First-principles data

* Pd1 Pt2 Rh4 in R-3m, no. 166: r2SCAN average atomic basin volume of rhodium from Bader analysis 13.9 Å^3, average atomic basin volume of palladium from Bader analysis 14.3 Å^3, average atomic basin volume of platinum from Bader analysis 15.3 Å^3
* Ag1 Br6 Hg2 Rb1 in C2/c, no. 15: r2SCAN+rVV10 average atomic basin volume of rubidium from Bader analysis 26.7 Å^3, average atomic basin volume of silver from Bader analysis 24.8 Å^3, average atomic basin volume of mercury from Bader analysis 26.6 Å^3, average atomic basin volume of bromine from Bader analysis 38.5 Å^3
* La8Ru3Rh in Cm: r2SCAN average atomic basin volume of lanthanum from Bader analysis 35.9 Å^3, average atomic basin volume of ruthenium from Bader analysis 34.2 Å^3, average atomic basin volume of rhodium from Bader analysis 34.6 Å^3
* Cr1 Nb1 Si4 in C2/m, no. 12: r2SCAN average atomic basin volume of niobium from Bader analysis 13.2 Å^3, average atomic basin volume of chromium from Bader analysis 10.5 Å^3, average atomic basin volume of silicon from Bader analysis 13.8 Å^3
* ScAuIn2 in I4/mmm: r2SCAN average atomic basin volume of scandium from Bader analysis 12.1 Å^3, average atomic basin volume of gold from Bader analysis 24.2 Å^3, average atomic basin volume of indium from Bader analysis 23.9 Å^3
* N8 Sc3 Ta3 Ti1 in R-3m, no. 166: r2SCAN average atomic basin volume of scandium from Bader analysis 8.7 Å^3, average atomic basin volume of titanium from Bader analysis 7.2 Å^3, average atomic basin volume of tantalum from Bader analysis 10.5 Å^3, average atomic basin volume of nitrogen from Bader analysis 12.8 Å^3
* La12Co6Sb in Im-3: r2SCAN average atomic basin volume of lanthanum from Bader analysis 28.2 Å^3, average atomic basin volume of cobalt from Bader analysis 22.7 Å^3, average atomic basin volume of antimony from Bader analysis 48.8 Å^3
* Bi1 Cu1 Se2 in Pnma, no. 62: r2SCAN+rVV10 average atomic basin volume of bismuth from Bader analysis 25.9 Å^3, average atomic basin volume of copper from Bader analysis 14.7 Å^3, average atomic basin volume of selenium from Bader analysis 28.8 Å^3
* diaboleite (Pb2Cu(OH)4Cl2): r2SCAN+U+rVV10 average atomic basin volume of lead from Bader analysis 23.6 Å^3, average atomic basin volume of copper from Bader analysis 9.7 Å^3, average atomic basin volume of oxygen from Bader analysis 15.0 Å^3, average atomic basin volume of hydrogen from Bader analysis 2.4 Å^3, average atomic basin volume of chlorine from Bader analysis 29.6 Å^3
* Ca6 F3 N2 O1 in C2/m, no. 12: r2SCAN average atomic basin volume of calcium from Bader analysis 13.4 Å^3, average atomic basin volume of oxygen from Bader analysis 17.1 Å^3, average atomic basin volume of nitrogen from Bader analysis 19.9 Å^3, average atomic basin volume of fluorine from Bader analysis 15.4 Å^3
* O7 P2 Pd1 Sr1 in Imma, no. 74: r2SCAN average atomic basin volume of strontium from Bader analysis 17.7 Å^3, average atomic basin volume of palladium from Bader analysis 15.9 Å^3, average atomic basin volume of phosphorus from Bader analysis 2.8 Å^3, average atomic basin volume of oxygen from Bader analysis 15.7 Å^3
* Al1 Au8 In2 in C2/m, no. 12: r2SCAN average atomic basin volume of gold from Bader analysis 21.5 Å^3, average atomic basin volume of indium from Bader analysis 17.1 Å^3, average atomic basin volume of aluminum from Bader analysis 5.4 Å^3